First-principles data

rhombohedral GaZn2Sr4 [R-3m] by r2SCAN → electrons per atom (filled shells, Zn 3d) 10, band centre from the Fermi level (filled shells, Zn 3d) -7.36 eV, electrons per atom (filled shells, Ga 4s) 1.7, band centre from the Fermi level (filled shells, Ga 4s) -5.63 eV, electrons per atom (filled shells, Ga 4p) 3.4, band centre from the Fermi level (filled shells, Ga 4p) -1.07 eV
hexagonal Mo2Tl3LiO8 [P63mc] by HSE06 → electronic permittivity 3.80, refractive index 1.95, birefringence 0.022, reflectance below the gap 0.104, electronic polarisability 28.4 Å³ per formula unit
orthorhombic Ag3AsS4 (silver thioarsenate) [Pmn21], holes by r2SCAN + spin-orbit coupling (remark: The undoped crystal's own electrons and holes change the coefficient by 10 μV/K or more up to 10¹⁹ per cm³ at 900 K, and the second set's often at heavier doping and lower temperature too. Those values hang on the gap, and on giving electrons and holes the same relaxation time. r2SCAN usually makes a gap too narrow. HSE06 gives these bands a gap of 1.56 eV) → Seebeck coefficient at 600 K (doping 1e+18 per cm³) 689 μV/K, Seebeck coefficient at 600 K (doping 1e+19 per cm³) 493 μV/K, Seebeck coefficient at 600 K (doping 1e+20 per cm³) 299 μV/K, Seebeck coefficient at 600 K (doping 1e+21 per cm³) 129 μV/K
YNbIr2Sb2 [Pmn21] by r2SCAN → formation energy -0.9 eV/atom
tetragonal ZnMgGe [P4/nmm] by r2SCAN → electrons per atom (filled shells, Zn 3d) 10, band centre from the Fermi level (filled shells, Zn 3d) -8.17 eV, electrons per atom (filled shells, Ge 4s) 1.7, band centre from the Fermi level (filled shells, Ge 4s) -9.04 eV, electrons per atom (filled shells, Ge 4p) 4.3, band centre from the Fermi level (filled shells, Ge 4p) -3.25 eV
hexagonal ZrSc [P-6m2] by r2SCAN+rVV10 → shear modulus 41 GPa, Young's modulus 105 GPa
orthorhombic LiHS (lithium hydrosulfide) [Ama2], same cell size and shape as LiHSe by r2SCAN → lowest optical phonon at the zone centre (negative if imaginary) 123.4 cm⁻¹, mean electronic relative permittivity 2.755, long-wavelength refractive index (mean over directions) 1.660
hexagonal VGe2 (vanadium digermanide) [P6222] by r2SCAN → nearest neighbours (Ge–Ge) 2.59 Å, nearest neighbours (V–Ge) 2.59 Å
C4H12O14P2Zn [P-1] by r2SCAN+rVV10 → electron density of states mass 3.8 m_e, effective density of conduction states at 300 K 1.9e+20 per cm³, distance to the next conduction band 0.75 eV, hole mass 4.8 m_e, hole density of states mass 5.0 m_e, effective density of valence states at 300 K 2.8e+20 per cm³
K2SrP2O6 [C2/m] by r2SCAN → rms displacement along one axis at 298 K (K) 0.131 Å, rms displacement along one axis at 298 K (Sr) 0.085 Å, rms displacement along one axis at 298 K (P) 0.082 Å, rms displacement along one axis at 298 K (O) 0.124 Å
rhombohedral NaLuS2 (sodium lutetium sulfide) [R-3m], (10-11) slab, outermost layer a half-occupied layer of Na, subsurface S, from the bulk band edges by HSE06 → surface electron affinity 2.4 eV
Ag2Au3Ge [Cmmm] by r2SCAN → resistivity times mean free path along worst axis 14.1 ×10⁻¹⁶ Ω m²